First-principles data

| Crystal | Symmetry | Functional | N(E) within ~0.2 eV of E_F [states/eV per atom] | Near-E_F spin polarization [%] | Largest atomic spin magnetic moment [Bohr magnetons] |
|---|---|---|---|---|---|
| Fe4Pt3Pd2 | C2/m | PBEsol | 0.797 | -50.38 | 2.934 |